[r2SCAN+U] orthorhombic FeMn2OF5 (No. 29): volume of the conventional unit cell (36 atoms) = 434.5 Å³
[AM05] tetragonal AgKC2 (No. 123): volume of the conventional unit cell (Z = 1) = 97.72 Å³